{"compound": "BaCaCoN2", "space_group": "C2/m", "method": "r2SCAN meta-GGA", "magnetic moment [μB/atom]": 0.00}
{"compound": "tetragonal LaVO4", "method": "r2SCAN meta-GGA", "formation energy [eV/atom]": -3.33}
{"compound": "Cs3Au3Tl", "space_group": "C2/m", "method": "r2SCAN meta-GGA", "mean Bader charge (Cs) [e]": 0.72, "mean Bader charge (Au) [e]": -0.76, "mean Bader charge (Tl) [e]": 0.13}
{"compound": "SrZnCo(PO4)2", "space_group": "P-1", "method": "Boltzmann equation in r2SCAN+U", "share of the lattice thermal conductivity that is tunnelling between modes at 300 K by the Boltzmann equation in r2SCAN+U [%]": 17.36, "mean width of the phonons, as a share of their frequency, at 300 K by the Boltzmann equation in r2SCAN+U [%]": 3.13}
{"compound": "Ta2Ni(101) (I4/mcm) on tantalum diantimonide (10-1) (C2/m)", "method": "r2SCAN+rVV10", "work of separation [J/m²]": 2.82, "shortest distance across [Å]": 2.47, "contact potential [eV]": -0.43}
{"compound": "Sc2HfSe4", "space_group": "Cmmm", "method": "r2SCAN meta-GGA", "shear modulus [GPa]": 45, "Young's modulus [GPa]": 111}
{"compound": "La4Cu2O", "space_group": "I4/mmm", "method": "r2SCAN meta-GGA", "plasma frequency [eV]": 3.11, "rms Fermi velocity [×10⁵ m/s]": 3.28, "resistivity times mean free path [×10⁻¹⁶ Ω m²]": 19.0, "lowest plasma frequency [eV]": 1.50, "highest plasma frequency [eV]": 3.66, "resistivity times mean free path along best axis [×10⁻¹⁶ Ω m²]": 14.0}
{"compound": "RbAgLaCl5", "space_group": "C2/c", "method": "r2SCAN+rVV10", "electron mass (at 4° from c) [m_e]": 32}
{"compound": "WCrRh6", "space_group": "P4/mmm", "method": "r2SCAN meta-GGA", "states at the Fermi level [per eV per atom]": 0.80}
{"compound": "Ti2IrCuGe2", "space_group": "I-42d", "method": "HSE06 hybrid DFT", "volume [Å³/atom]": 16.4}
{"compound": "Mo3Cr3Ge2", "space_group": "Pmm2", "method": "r2SCAN meta-GGA", "electrons per atom (filled shells, Ge 4p)": 3.0, "band centre from the Fermi level (filled shells, Ge 4p) [eV]": -4.29}
{"compound": "monoclinic Ba2BiTaO6(001)", "system": "top layer half a layer of Bi, then O, from the bulk band edges", "method": "HSE06 hybrid DFT", "surface ionization energy [eV]": 3.72}
{"compound": "AuSnAs", "space_group": "C2", "method": "HSE06 hybrid DFT", "calculated band gap [eV]": 0.20}
{"compound": "C7H5Cl2N3", "space_group": "P-1", "method": "r2SCAN+rVV10", "electrons per atom (filled shells, C 2p)": 2.5, "band centre from the valence band top (filled shells, C 2p) [eV]": -4.98, "electrons per atom (filled shells, H 1s)": 0.6, "band centre from the valence band top (filled shells, H 1s) [eV]": -6.45, "electrons per atom (filled shells, N 2p)": 3.7, "band centre from the valence band top (filled shells, N 2p) [eV]": -4.43}
{"compound": "La6YAg5", "space_group": "Cmmm", "method": "r2SCAN meta-GGA", "plasma frequency [eV]": 2.30, "rms Fermi velocity [×10⁵ m/s]": 2.81, "resistivity times mean free path [×10⁻¹⁶ Ω m²]": 28.2, "lowest plasma frequency [eV]": 2.20, "highest plasma frequency [eV]": 2.44, "resistivity times mean free path along best axis [×10⁻¹⁶ Ω m²]": 25.8}
{"compound": "TiAgAl5", "space_group": "P4/mmm", "method": "BLYP", "remark": "doubtful: it includes the strain energy of another functional's geometry", "formation energy [eV/atom]": -0.13}
{"compound": "Cu2MgGeTe4(001)", "space_group": "I-42m", "method": "r2SCAN+rVV10", "surface energy [J/m2]": 0.45}
{"compound": "MgRh6SiAs3", "space_group": "P-6m2", "method": "r2SCAN meta-GGA", "electrons per atom (filled shells, Rh 4d)": 8.3, "band centre from the Fermi level (filled shells, Rh 4d) [eV]": -2.99, "electrons per atom (filled shells, Si 3p)": 2.7, "band centre from the Fermi level (filled shells, Si 3p) [eV]": -4.80, "electrons per atom (filled shells, As 4s)": 1.6, "band centre from the Fermi level (filled shells, As 4s) [eV]": -12.38}
{"compound": "MgHg2Zn2S5", "space_group": "C2221", "method": "r2SCAN meta-GGA", "volume [Å³/atom]": 22.6}
{"compound": "TaMnFeIr", "space_group": "F-43m", "method": "r2SCAN meta-GGA", "interband ε2 (3 eV)": 21, "interband ε2 (5 eV)": 11}
{"compound": "CuAt", "space_group": "I4/m", "method": "r2SCAN shifted to the HSE06 gap + spin-orbit coupling", "refractive index at long wavelengths": 2.84, "electronic permittivity": 8.08, "refractive index at 589 nm": 2.62, "birefringence at long wavelengths": 0.121, "birefringence at 589 nm": 0.003, "onset of direct absorption at 1 per μm [eV]": 1.02}
{"compound": "PtPd2", "space_group": "P-3m1", "system": "+3% biaxial strain in the (0001) plane, other dimensions held", "method": "HSE06 hybrid DFT", "calculated band gap [eV]": 0.00}
{"compound": "Ca3Cu2Zn3", "space_group": "Cmcm", "method": "r2SCAN meta-GGA", "formation energy [eV/atom]": -0.22}
{"compound": "K2MnSnCl6", "space_group": "P-1", "method": "r2SCAN+U+rVV10", "formation energy [eV/atom]": -1.72}
{"compound": "W4ReMo3Sn4", "space_group": "Amm2", "system": "+0.75% (100) biaxial strain", "method": "HSE06 hybrid DFT", "calculated band gap [eV]": 0.00}
{"compound": "Al5P4Sb", "space_group": "I-4", "system": "-1.5% (001) biaxial strain", "method": "B1WC", "calculated smallest direct gap [eV]": 2.284}
{"compound": "CsSbTeO6", "space_group": "Imma", "system": "temperature: 300, bands: hse06, carriers: electrons, doping: 19", "method": "derived from HSE06 and from r2SCAN's bands fitted to HSE06's (with spin-orbit coupling)", "calculated band gap with spin-orbit coupling [eV]": 2.62}
{"compound": "MnGa2O4(110)", "space_group": "C2/m", "system": "5.7 Å thick film", "method": "r2SCAN+rVV10", "remark": "not the ground state", "largest spin moment on one atom [μB]": 4.210}
{"compound": "Zr4In5Al2", "space_group": "P2/m", "method": "r2SCAN meta-GGA", "states at the Fermi level per eV per atom of its element (Zr 4d)": 1.00, "states at the Fermi level per eV per atom of its element (In 5s)": 0.022, "states at the Fermi level per eV per atom of its element (In 5p)": 0.18, "states at the Fermi level per eV per atom of its element (Al 3p)": 0.17}
{"compound": "BaCuF5", "space_group": "Immm", "method": "r2SCAN meta-GGA", "field gradient Vzz (Ba) [×10²¹ V/m²]": -12.4, "field gradient's asymmetry (Ba)": 0.37, "quadrupole coupling size (Ba) [MHz]": 70.6, "highest NQR line (Ba) [MHz]": 36.1, "field gradient Vzz (Cu) [×10²¹ V/m²]": -30.1, "field gradient's asymmetry (Cu)": 0.03}
{"compound": "SrCa4(PO4)3F", "space_group": "P63", "system": "temperature: 300 K", "method": "r2SCAN meta-GGA", "lattice thermal conductivity (a) [W/(m K)]": 1.4, "lattice thermal conductivity (b) [W/(m K)]": 1.4, "lattice thermal conductivity (c) [W/(m K)]": 1.7}
{"compound": "C18H32N8O6PtS4", "space_group": "P-1", "method": "r2SCAN+rVV10", "mean Bader charge (N) [e]": -1.30, "mean Bader charge (H) [e]": 0.16, "mean Bader charge (Pt) [e]": 0.25, "mean Bader charge (C) [e]": 0.68, "mean Bader charge (O) [e]": -1.19, "mean Bader charge (S) [e]": -0.05}